First-principles data

At the r²SCAN+rVV10 level, Cs1 Li1 Mo1 O4 (space group Cm, #8) shows a unit-cell volume (14 atoms) of 276.6 Å³.
At the DFT-PBEsol level, Ga2 Nb3 Ti3 (space group Pmm2, #25) shows a conventional cell volume of 129.8 Å³, a number of formula units Z of 1 and a volume per atom of 16.23 Å³.
According to DFT-PBE, B1 Hf4 N1 Ru2 (space group P-3m1, #164) has a unit-cell volume of 123.1 Å³, a number of formula units Z of 1 and a volume per atom of 15.39 Å³.
At the DFT-PBE level, Ba1 O2 S1 Sn1 (space group P4mm, #99) shows a cell volume V of 103.3 Å³ and a number of formula units Z of 1.
According to DFT-PBE, SnO2 (space group P63/mmc) has a unit-cell volume of 354.0 Å³ and a number of atoms in the cell of 12.
According to DFT-PBEsol, Ge1 O2 (space group P1, #1) has a unit cell volume (Z = 4) of 234.6 Å³.
According to DFT-HSE06, N2 W1 Zn1 (space group P63/mmc, #194) has a conventional cell volume of 78.08 Å³ and a number of formula units Z of 2.
At the DFT (LDA) level, Ge3 Hf2 O9 Zr1 (space group P4/mmm, #123) shows a cell volume of 197.7 Å³, a number of atoms in the cell of 15 and a volume per atom of 13.18 Å³.
According to r²SCAN+rVV10, SnSiS3 (space group Pnma) has a unit cell volume (20 atoms) of 486.8 Å³.
According to MACE-MPA-0 (machine-learned potential), Ag1 Ni1 Si2 Sr1 (space group F222, #22) has a unit cell volume of 372.1 Å³ and a number of atoms in the cell of 20.
At the DFT-HSE06 level, LiNbO3-type PbZnO3 shows a conventional cell volume (hexagonal axes) of 364.5 Å³ and a number of formula units Z of 6.
At the DFT-r2SCAN level, LiAg3F6 (space group R-3) shows a unit cell volume (hexagonal axes, 30 atoms) of 378.0 Å³.
According to DFT-r2SCAN, NbV3O10 (space group P1) has a cell volume V of 177.0 Å³ and a number of formula units Z of 1.
According to MACE-MPA-0 (machine-learned potential), Ba1 S6 Sr1 Zr2 (space group P-6m2, #187) has a cell volume V (10 atoms) of 258.8 Å³.
At the DFT-PBEsol level, TiGeSi (space group F222) shows a unit cell volume (24 atoms) of 351.3 Å³.
According to DFT (LDA), CaSiN2 (space group I-42d) has a unit cell volume of 185.8 Å³ and a number of formula units Z of 4.
At the MACE-MPA-0 (machine-learned potential) level, In5 N3 P2 (space group R3m, #160) shows a volume of the conventional unit cell (hexagonal axes, 30 atoms) of 598.5 Å³.
According to GFN1-xTB (tight binding), CuPt-ordered Ga2PAs (space group R3m) has a unit cell volume (hexagonal axes, 12 atoms) of 277.9 Å³ and a volume per atom of 23.16 Å³.
At the SevenNet-0 (machine-learned potential) level, Al2 As1 Ba2 P3 Sr1 (space group Cm, #8) shows a unit cell volume (Z = 2) of 489.8 Å³.
According to r²SCAN+U, Li4UO5 (space group I4/m) has a unit-cell volume (Z = 2) of 199.0 Å³.
According to PET-OMat-S+D3(BJ) (machine-learned potential), CdZnO2 (space group P3m1) has a cell volume of 57.10 Å³ and a number of formula units Z of 1.
At the r²SCAN+U level, Co1 Li1 O4 V1 (space group C2/c, #15) shows a conventional cell volume of 562.2 Å³ and a number of formula units Z of 8.
At the PET-OMat-S (machine-learned potential) level, Ta2Zr2GeSi (space group P4mm) shows a conventional cell volume of 108.5 Å³, a number of atoms in the cell of 6 and a volume per atom of 18.08 Å³.
At the DFT-PBEsol level, Fe3 Ni4 Pt1 (space group R-3m, #166) shows a unit cell volume (hexagonal axes) of 273.8 Å³ and a number of formula units Z of 3.
According to DFT-PBE, ZrSiO4 (space group I-4m2) has a unit cell volume (Z = 2) of 140.3 Å³ and a volume per atom of 11.69 Å³.
At the DFT-PBE level, C1 N1 Zr2 (space group C2/m, #12) shows a cell volume of 202.2 Å³, a number of atoms in the cell of 16 and a volume per atom of 12.64 Å³.
According to MACE-MPA-0 (machine-learned potential), Mn1 O4 V1 (space group Cmmm, #65) has a volume of the unit cell (12 atoms) of 130.0 Å³ and a volume per atom of 10.83 Å³.
According to DFT-r2SCAN, B4 Cr3 W1 (space group Imm2, #44) has a conventional cell volume (Z = 2) of 142.6 Å³.
According to DFT-r2SCAN, C2 Rh1 Sr2 (space group P-3m1, #164) has a unit cell volume of 104.8 Å³ and a number of formula units Z of 1.
At the DFT-r2SCAN level, YbVO4 (space group I41/amd) shows a cell volume of 309.4 Å³ and a number of atoms in the cell of 24.
According to DFT-r2SCAN, S3 Se1 Sn7 Te3 (space group R3m, #160) has a conventional cell volume (hexagonal axes) of 1200 Å³ and a number of formula units Z of 3.
According to DFT-PBEsol, Co1 Ge1 W1 (space group Pnma, #62) has a unit-cell volume (Z = 4) of 156.6 Å³ and a volume per atom of 13.05 Å³.